Compound & Space group & System & Functional & Remark & Result \\
\hline
Sm(OH)$_2$Cl & Pnma, no. 62 & negative charge carriers (e⁻) & hybrid DFT (HSE06) & - & Seebeck coefficient (1e+18 cm⁻³ doping, 900 K) -637 μV K⁻¹; Seebeck coefficient (1e+19 cm⁻³ doping, 900 K) -440 μV K⁻¹; Seebeck coefficient (1e+20 cm⁻³ doping, 900 K) -248 μV K⁻¹; Seebeck coefficient (1e+21 cm⁻³ doping, 900 K) -94 μV K⁻¹ \\
BaU2O7 & I41/amd & holes & HSE06 + spin-orbit coupling & The holes are so heavy that they may hop rather than move in bands, which the calculation assumes & Seebeck coefficient (1e+18 cm⁻³ doping, 900 K) 857 μV K⁻¹; Seebeck coefficient (1e+19 cm⁻³ doping, 900 K) 658 μV K⁻¹; Seebeck coefficient (1e+20 cm⁻³ doping, 900 K) 460 μV K⁻¹; Seebeck coefficient (1e+21 cm⁻³ doping, 900 K) 259 μV K⁻¹ \\
CaZnSi3O8 & P-1 & electrons & HSE06 + spin-orbit coupling & - & Seebeck coefficient (1e+18 cm⁻³ doping, 900 K) -544 μV K⁻¹; Seebeck coefficient (1e+19 cm⁻³ doping, 900 K) -347 μV K⁻¹; Seebeck coefficient (1e+20 cm⁻³ doping, 900 K) -164 μV K⁻¹ \\
calcium zirconium oxide & Cmcm, no. 63 & negative charge carriers (e⁻) & r2SCAN + spin-orbit coupling & - & Seebeck coefficient (1e+18 cm⁻³ doping, 900 K) -624 μV K⁻¹; Seebeck coefficient (1e+19 cm⁻³ doping, 900 K) -426 μV K⁻¹; Seebeck coefficient (1e+20 cm⁻³ doping, 900 K) -237 μV K⁻¹; Seebeck coefficient (1e+21 cm⁻³ doping, 900 K) -104 μV K⁻¹ \\
AgSnAsTe$_3$ & P2$_1$/m, no. 11 & hole transport & HSE06 + spin-orbit coupling & - & Seebeck coefficient (1e+18 cm⁻³ doping, 900 K) -93 μV K⁻¹; Seebeck coefficient (1e+19 cm⁻³ doping, 900 K) 122 μV K⁻¹; Seebeck coefficient (1e+20 cm⁻³ doping, 900 K) 274 μV K⁻¹; Seebeck coefficient (1e+21 cm⁻³ doping, 900 K) 108 μV K⁻¹ \\
Ru2HfSi & Fm-3m & electrons & HSE06 + spin-orbit coupling & - & Seebeck coefficient (1e+18 cm⁻³ doping, 900 K) 74 μV K⁻¹; Seebeck coefficient (1e+19 cm⁻³ doping, 900 K) -535 μV K⁻¹; Seebeck coefficient (1e+20 cm⁻³ doping, 900 K) -398 μV K⁻¹; Seebeck coefficient (1e+21 cm⁻³ doping, 900 K) -202 μV K⁻¹ \\
Tl3AsO4 & P63 & electrons & HSE06 + spin-orbit coupling & - & Seebeck coefficient (1e+18 cm⁻³ doping, 900 K) -710 μV K⁻¹; Seebeck coefficient (1e+19 cm⁻³ doping, 900 K) -512 μV K⁻¹; Seebeck coefficient (1e+20 cm⁻³ doping, 900 K) -319 μV K⁻¹; Seebeck coefficient (1e+21 cm⁻³ doping, 900 K) -138 μV K⁻¹ \\
ZnScGaO$_4$ & R3m, no. 160 & hole transport & HSE06 + spin-orbit coupling & - & Seebeck coefficient (1e+18 cm⁻³ doping, 900 K) 824 μV K⁻¹; Seebeck coefficient (1e+19 cm⁻³ doping, 900 K) 626 μV K⁻¹; Seebeck coefficient (1e+20 cm⁻³ doping, 900 K) 428 μV K⁻¹; Seebeck coefficient (1e+21 cm⁻³ doping, 900 K) 236 μV K⁻¹ \\
Sr$_3$MgPtO$_6$ & R$\bar{3}$c, no. 167 & hole transport & r2SCAN + spin-orbit coupling & The holes are so heavy that they may hop rather than move in bands, which the calculation assumes & Seebeck coefficient (1e+18 cm⁻³ doping, 900 K) 801 μV K⁻¹; Seebeck coefficient (1e+19 cm⁻³ doping, 900 K) 603 μV K⁻¹; Seebeck coefficient (1e+20 cm⁻³ doping, 900 K) 404 μV K⁻¹; Seebeck coefficient (1e+21 cm⁻³ doping, 900 K) 201 μV K⁻¹ \\
LiSi$_2$N$_3$ & Cmc2$_1$, no. 36 & negative charge carriers (e⁻) & r2SCAN + spin-orbit coupling & - & Seebeck coefficient (1e+18 cm⁻³ doping, 900 K) -775 μV K⁻¹; Seebeck coefficient (1e+19 cm⁻³ doping, 900 K) -577 μV K⁻¹; Seebeck coefficient (1e+20 cm⁻³ doping, 900 K) -382 μV K⁻¹; Seebeck coefficient (1e+21 cm⁻³ doping, 900 K) -201 μV K⁻¹ \\
ZnMo$_2$O$_7$ & P2$_1$, no. 4 & hole transport & HSE06 + spin-orbit coupling & The holes are so heavy that they may hop rather than move in bands, which the calculation assumes & Seebeck coefficient (1e+18 cm⁻³ doping, 900 K) 799 μV K⁻¹; Seebeck coefficient (1e+19 cm⁻³ doping, 900 K) 601 μV K⁻¹; Seebeck coefficient (1e+20 cm⁻³ doping, 900 K) 402 μV K⁻¹; Seebeck coefficient (1e+21 cm⁻³ doping, 900 K) 201 μV K⁻¹ \\
Ba$_4$RhSbO$_8$ & Cmmm, no. 65 & hole transport & r2SCAN + spin-orbit coupling & The undoped crystal's own electrons and holes change the coefficient by 10 μV/K or more up to 10¹⁹ per cm³ at 600 K and up to 10²⁰ at 900 K, and the second set's often at heavier doping and lower temperature too. Those values, of which some even have their sign reversed, hang on the gap, and on giving electrons and holes the same relaxation time. r2SCAN usually makes a gap too narrow. HSE06 gives these bands a gap of 1.84 eV & Seebeck coefficient (1e+18 cm⁻³ doping, 900 K) -294 μV K⁻¹; Seebeck coefficient (1e+19 cm⁻³ doping, 900 K) -277 μV K⁻¹; Seebeck coefficient (1e+20 cm⁻³ doping, 900 K) 67 μV K⁻¹; Seebeck coefficient (1e+21 cm⁻³ doping, 900 K) 195 μV K⁻¹ \\
ordered Sc$_{0.5}$Al$_{0.5}$N & Pmc2$_1$, no. 26 & hole transport & HSE06 + spin-orbit coupling & - & Seebeck coefficient (1e+18 cm⁻³ doping, 900 K) 772 μV K⁻¹; Seebeck coefficient (1e+19 cm⁻³ doping, 900 K) 574 μV K⁻¹; Seebeck coefficient (1e+20 cm⁻³ doping, 900 K) 377 μV K⁻¹; Seebeck coefficient (1e+21 cm⁻³ doping, 900 K) 187 μV K⁻¹ \\
CaGa$_2$Se$_2$S$_2$ & Cccm, no. 66 & negative charge carriers (e⁻) & HSE06 + spin-orbit coupling & - & Seebeck coefficient (1e+18 cm⁻³ doping, 900 K) -651 μV K⁻¹; Seebeck coefficient (1e+19 cm⁻³ doping, 900 K) -454 μV K⁻¹; Seebeck coefficient (1e+20 cm⁻³ doping, 900 K) -264 μV K⁻¹; Seebeck coefficient (1e+21 cm⁻³ doping, 900 K) -102 μV K⁻¹ \\
zinc-blende silicon carbide & - & hole transport & HSE06 + spin-orbit coupling & - & Seebeck coefficient (1e+18 cm⁻³ doping, 900 K) 760 μV K⁻¹; Seebeck coefficient (1e+19 cm⁻³ doping, 900 K) 562 μV K⁻¹; Seebeck coefficient (1e+20 cm⁻³ doping, 900 K) 364 μV K⁻¹; Seebeck coefficient (1e+21 cm⁻³ doping, 900 K) 175 μV K⁻¹ \\
Cu$_2$GaBSe$_4$ & I$\bar{4}$, no. 82 & hole transport & HSE06 + spin-orbit coupling & - & Seebeck coefficient (1e+18 cm⁻³ doping, 900 K) 695 μV K⁻¹; Seebeck coefficient (1e+19 cm⁻³ doping, 900 K) 498 μV K⁻¹; Seebeck coefficient (1e+20 cm⁻³ doping, 900 K) 306 μV K⁻¹; Seebeck coefficient (1e+21 cm⁻³ doping, 900 K) 147 μV K⁻¹ \\
C$_{16}$H$_{16}$I$_2$O$_{14}$Zn$_2$ & C2, no. 5 & negative charge carriers (e⁻) & HSE06 + spin-orbit coupling & The electrons are so heavy that they may hop rather than move in bands, which the calculation assumes & Seebeck coefficient (1e+18 cm⁻³ doping, 900 K) -740 μV K⁻¹; Seebeck coefficient (1e+19 cm⁻³ doping, 900 K) -542 μV K⁻¹; Seebeck coefficient (1e+20 cm⁻³ doping, 900 K) -342 μV K⁻¹; Seebeck coefficient (1e+21 cm⁻³ doping, 900 K) -137 μV K⁻¹ \\
tetragonal BaC2 & I4/mmm & electrons & r2SCAN + spin-orbit coupling & - & Seebeck coefficient (1e+18 cm⁻³ doping, 900 K) -626 μV K⁻¹; Seebeck coefficient (1e+19 cm⁻³ doping, 900 K) -429 μV K⁻¹; Seebeck coefficient (1e+20 cm⁻³ doping, 900 K) -236 μV K⁻¹; Seebeck coefficient (1e+21 cm⁻³ doping, 900 K) -82 μV K⁻¹ \\
Zn$_4$P$_6$ON$_{12}$ & I$\bar{4}$3m, no. 217 & hole transport & HSE06 + spin-orbit coupling & - & Seebeck coefficient (1e+18 cm⁻³ doping, 900 K) 830 μV K⁻¹; Seebeck coefficient (1e+19 cm⁻³ doping, 900 K) 632 μV K⁻¹; Seebeck coefficient (1e+20 cm⁻³ doping, 900 K) 433 μV K⁻¹; Seebeck coefficient (1e+21 cm⁻³ doping, 900 K) 235 μV K⁻¹ \\
Ba$_2$SnTe$_2$S$_2$ & P2$_1$/m, no. 11 & negative charge carriers (e⁻) & HSE06 + spin-orbit coupling & - & Seebeck coefficient (1e+18 cm⁻³ doping, 900 K) -577 μV K⁻¹; Seebeck coefficient (1e+19 cm⁻³ doping, 900 K) -381 μV K⁻¹; Seebeck coefficient (1e+20 cm⁻³ doping, 900 K) -200 μV K⁻¹; Seebeck coefficient (1e+21 cm⁻³ doping, 900 K) -83 μV K⁻¹ \\
Ag$_2$PdF$_6$ & P4$_2$/mnm, no. 136 & negative charge carriers (e⁻) & r2SCAN + spin-orbit coupling & The undoped crystal's own electrons and holes change the coefficient by 10 μV/K or more up to 10¹⁹ per cm³ at 900 K, and the second set's often at heavier doping and lower temperature too. Those values hang on the gap, and on giving electrons and holes the same relaxation time. r2SCAN usually makes a gap too narrow & Seebeck coefficient (1e+18 cm⁻³ doping, 900 K) -473 μV K⁻¹; Seebeck coefficient (1e+19 cm⁻³ doping, 900 K) -512 μV K⁻¹; Seebeck coefficient (1e+20 cm⁻³ doping, 900 K) -350 μV K⁻¹; Seebeck coefficient (1e+21 cm⁻³ doping, 900 K) -159 μV K⁻¹ \\
AuInGeS3 & Cmcm & holes & HSE06 + spin-orbit coupling & - & Seebeck coefficient (1e+18 cm⁻³ doping, 900 K) 597 μV K⁻¹; Seebeck coefficient (1e+19 cm⁻³ doping, 900 K) 400 μV K⁻¹; Seebeck coefficient (1e+20 cm⁻³ doping, 900 K) 207 μV K⁻¹; Seebeck coefficient (1e+21 cm⁻³ doping, 900 K) 70 μV K⁻¹ \\
KBe$_2$B$_3$O$_7$ & C2/c, no. 15 & negative charge carriers (e⁻) & HSE06 + spin-orbit coupling & - & Seebeck coefficient (1e+18 cm⁻³ doping, 900 K) -566 μV K⁻¹; Seebeck coefficient (1e+19 cm⁻³ doping, 900 K) -369 μV K⁻¹; Seebeck coefficient (1e+20 cm⁻³ doping, 900 K) -182 μV K⁻¹ \\
Li$_2$SeO$_4$·H$_2$O & P2$_1$, no. 4 & hole transport & HSE06 + spin-orbit coupling & The holes are so heavy that they may hop rather than move in bands, which the calculation assumes & Seebeck coefficient (1e+18 cm⁻³ doping, 900 K) 910 μV K⁻¹; Seebeck coefficient (1e+19 cm⁻³ doping, 900 K) 712 μV K⁻¹; Seebeck coefficient (1e+20 cm⁻³ doping, 900 K) 514 μV K⁻¹; Seebeck coefficient (1e+21 cm⁻³ doping, 900 K) 316 μV K⁻¹ \\
La$_2$Ti$_3$O$_9$ & P$\bar{1}$, no. 2 & hole transport & HSE06 + spin-orbit coupling & - & Seebeck coefficient (1e+18 cm⁻³ doping, 900 K) 796 μV K⁻¹; Seebeck coefficient (1e+19 cm⁻³ doping, 900 K) 598 μV K⁻¹; Seebeck coefficient (1e+20 cm⁻³ doping, 900 K) 400 μV K⁻¹; Seebeck coefficient (1e+21 cm⁻³ doping, 900 K) 205 μV K⁻¹ \\
O1-nickel dioxide & P$\bar{3}$m1, no. 164 & hole transport & r2SCAN+U + spin-orbit coupling & The undoped crystal's own electrons and holes change the coefficient by 10 μV/K or more up to 10¹⁸ per cm³ at 900 K, and the second set's often at heavier doping and lower temperature too. Those values hang on the gap, and on giving electrons and holes the same relaxation time. HSE06 gives these bands a gap of 2.48 eV & Seebeck coefficient (1e+18 cm⁻³ doping, 900 K) 816 μV K⁻¹; Seebeck coefficient (1e+19 cm⁻³ doping, 900 K) 688 μV K⁻¹; Seebeck coefficient (1e+20 cm⁻³ doping, 900 K) 490 μV K⁻¹; Seebeck coefficient (1e+21 cm⁻³ doping, 900 K) 292 μV K⁻¹ \\
antimony selenoiodide & Pnma, no. 62 & hole transport & r2SCAN + spin-orbit coupling & The undoped crystal's own electrons and holes change the coefficient by 10 μV/K or more up to 10¹⁸ per cm³ at 900 K, and the second set's often at heavier doping and lower temperature too. Those values hang on the gap, and on giving electrons and holes the same relaxation time. r2SCAN usually makes a gap too narrow. HSE06 gives these bands a gap of 1.81 eV & Seebeck coefficient (1e+18 cm⁻³ doping, 900 K) 779 μV K⁻¹; Seebeck coefficient (1e+19 cm⁻³ doping, 900 K) 590 μV K⁻¹; Seebeck coefficient (1e+20 cm⁻³ doping, 900 K) 392 μV K⁻¹; Seebeck coefficient (1e+21 cm⁻³ doping, 900 K) 196 μV K⁻¹ \\
ordered MgSiAs$_{1.5}$P$_{0.5}$ & C2, no. 5 & negative charge carriers (e⁻) & HSE06 + spin-orbit coupling & - & Seebeck coefficient (1e+18 cm⁻³ doping, 900 K) -530 μV K⁻¹; Seebeck coefficient (1e+19 cm⁻³ doping, 900 K) -336 μV K⁻¹; Seebeck coefficient (1e+20 cm⁻³ doping, 900 K) -177 μV K⁻¹ \\
Sr$_2$LaTa$_3$O$_{11}$ & Immm, no. 71 & negative charge carriers (e⁻) & r2SCAN + spin-orbit coupling & - & Seebeck coefficient (1e+18 cm⁻³ doping, 900 K) -748 μV K⁻¹; Seebeck coefficient (1e+19 cm⁻³ doping, 900 K) -550 μV K⁻¹; Seebeck coefficient (1e+20 cm⁻³ doping, 900 K) -353 μV K⁻¹; Seebeck coefficient (1e+21 cm⁻³ doping, 900 K) -164 μV K⁻¹ \\
YCuZnAs2 & P3m1 & electrons & HSE06 + spin-orbit coupling & - & Seebeck coefficient (1e+18 cm⁻³ doping, 900 K) 2 μV K⁻¹; Seebeck coefficient (1e+19 cm⁻³ doping, 900 K) -222 μV K⁻¹; Seebeck coefficient (1e+20 cm⁻³ doping, 900 K) -294 μV K⁻¹; Seebeck coefficient (1e+21 cm⁻³ doping, 900 K) -137 μV K⁻¹ \\
gallium(II) sulfide & R$\bar{3}$m, no. 166 & hole transport & r2SCAN + spin-orbit coupling & - & Seebeck coefficient (1e+18 cm⁻³ doping, 900 K) 625 μV K⁻¹; Seebeck coefficient (1e+19 cm⁻³ doping, 900 K) 427 μV K⁻¹; Seebeck coefficient (1e+20 cm⁻³ doping, 900 K) 234 μV K⁻¹; Seebeck coefficient (1e+21 cm⁻³ doping, 900 K) 76 μV K⁻¹ \\
hexagonal bismuth(III) phosphate & P3$_1$21, no. 152 & negative charge carriers (e⁻) & HSE06 + spin-orbit coupling & - & Seebeck coefficient (1e+18 cm⁻³ doping, 900 K) -747 μV K⁻¹; Seebeck coefficient (1e+19 cm⁻³ doping, 900 K) -549 μV K⁻¹; Seebeck coefficient (1e+20 cm⁻³ doping, 900 K) -351 μV K⁻¹; Seebeck coefficient (1e+21 cm⁻³ doping, 900 K) -157 μV K⁻¹ \\